DFT results

r2SCAN+D4 run on INbO2 in No. 62 finished: lattice thermal conductivity along the most conductive direction at 300 K (dispersion-corrected r2SCAN) = 11.8 W m⁻¹ K⁻¹